Computed values

When TiCuAl₄ (space group No. 139) is calculated with DFT-LDA, the volume of the conventional unit cell (12 atoms) is 213.3 Å³.
We ran rev-vdW-DF2 on praseodymium hexaboride (space group No. 221) and found that its volume of the conventional unit cell (7 atoms) is 70.63 Å³.
When antiperovskite Sc₃AlC (space group No. 221) is calculated with SevenNet-l3i5 (machine-learned potential), the unit-cell volume is 91.85 Å³ and the number of atoms in the cell is 5.
We ran DFT (r2SCAN) on Mg₂IrCu₃ (space group No. 166) and found that its cell volume (hexagonal axes) is 260.3 Å³ and its number of formula units Z is 3.
We ran DFT (r2SCAN) on Li₂TcO₃ (space group No. 167) and found that its volume of the unit cell (hexagonal axes) is 311.8 Å³, its number of atoms in the cell is 36 and its volume per atom is 8.660 Å³.
We ran DFT (r2SCAN) on FeRh₃Pt₁₂ (space group No. 123) and found that its unit cell volume (Z = 1) is 238.1 Å³.
When Hf₂Te₃ (space group No. 148) is calculated with vdW-DF-cx, the volume of the unit cell (hexagonal axes) is 806.4 Å³ and the number of atoms in the cell is 30.
When Ag₂ZnSiO₄ (space group No. 121) is calculated with BLYP, the volume of the unit cell is 221.4 Å³ and the number of formula units Z is 2.
We ran PET-OMat-S+D3(BJ) (machine-learned potential) on GaInN₂ (space group No. 156) and found that its conventional cell volume is 54.43 Å³ and its number of formula units Z is 1.
When KNaGa2O4 (space group C2/m) is calculated with SevenNet-0 (machine-learned potential), the volume of the unit cell is 189.3 Å³ and the number of atoms in the cell is 16.
We ran DFT (r2SCAN) on ZrV₂Te₄ (space group No. 8) and found that its unit cell volume (14 atoms) is 367.5 Å³ and its volume per atom is 26.25 Å³.
We ran PET-OMAD-S (machine-learned potential) on V₂MoAl (space group No. 131) and found that its cell volume V is 111.3 Å³, its number of atoms in the cell is 8 and its volume per atom is 13.92 Å³.
When ScAuZnIn (space group No. 216) is calculated with DFT (r2SCAN), the unit-cell volume is 296.2 Å³ and the number of atoms in the cell is 16.
We ran r2SCAN+U on CaY₈Ni₃F₃₂ (space group No. 12) and found that its cell volume is 1184 Å³, its number of atoms in the cell is 88 and its volume per atom is 13.46 Å³.
We ran PBE+D3(BJ) on titanium tetrachloride (space group No. 13) and found that its cell volume V (10 atoms) is 248.0 Å³ and its volume per atom is 24.80 Å³.
When TmAgTe2 (space group P-421m) is calculated with MACE-MPA-0 (machine-learned potential), the unit cell volume (Z = 2) is 232.5 Å³.
We ran DFT (r2SCAN) on LiTiIn₂ (space group No. 123) and found that its cell volume (4 atoms) is 74.32 Å³.
When CsKAgSbCl₆ (space group No. 216) is calculated with DFT (PBEsol), the volume of the unit cell (Z = 4) is 1167 Å³.
We ran DFT (PBE) on InGa₄As₅ (space group No. 160) and found that its volume of the unit cell (hexagonal axes) is 747.4 Å³ and its number of atoms in the cell is 30.
We ran hybrid DFT (HSE06) on grossite (calcium dialuminate) and found that its unit-cell volume (Z = 4) is 597.6 Å³.
When CsRbAgAuSSe (space group No. 1) is calculated with DFT (PBEsol) (remark: doubtful: it relaxed to a cell whose proportions differ from the given one's by over 8%), the unit-cell volume (6 atoms) is 217.6 Å³.
When Zr₂S (space group No. 194) is calculated with HSE12s, the unit cell volume is 120.8 Å³ and the number of atoms in the cell is 6.
We ran PET-MAD-S 1.6 (machine-learned potential) on silicon carbide (space group No. 6) and found that its unit cell volume (16 atoms) is 172.7 Å³.
We ran DFT (PBE) on Sc2ZrAl (space group I4/mmm) and found that its unit cell volume (Z = 2) is 170.3 Å³ and its volume per atom is 21.29 Å³.
We ran DFT (r2SCAN) on SrTaNO₂ (space group No. 26) and found that its volume of the unit cell (Z = 2) is 133.0 Å³ and its volume per atom is 13.30 Å³.
We ran hybrid DFT (HSE06) on Ca₂HfGeO₆ (space group No. 14) and found that its unit cell volume (20 atoms) is 230.4 Å³.
When barium dititanate (space group No. 5) is calculated with hybrid DFT (HSE06), the unit cell volume (Z = 6) is 610.1 Å³.
When TiSn₂TaSe₆S₂ (space group No. 6) is calculated with rev-vdW-DF2, the volume of the conventional unit cell (Z = 1) is 290.5 Å³.
We ran r2SCAN+rVV10 on Ag₃Sb (space group No. 194) and found that its conventional cell volume is 152.8 Å³ and its number of formula units Z is 2.
When SnSi₂O₆ (space group No. 5) is calculated with DFT (PBE), the unit cell volume is 268.0 Å³, the number of atoms in the cell is 18 and the volume per atom is 14.89 Å³.
When Fe₂ZrWO₈ (space group No. 38) is calculated with PET-OMat-S (machine-learned potential) (remark: not the ground state), the cell volume is 334.9 Å³ and the number of formula units Z is 2.
We ran optB86b-vdW on Cr₅B₃ (space group No. 140) and found that its volume of the unit cell is 290.2 Å³ and its number of formula units Z is 4.